compound  space group  theory  result
α-Ga2O3  R-3c  r2SCAN+rVV10  unit cell volume (hexagonal axes, 30 atoms) 287.4 Å³
TlCu2Bi  Pmmn  N12  unit cell volume 163.9 Å³; number of atoms in the cell 8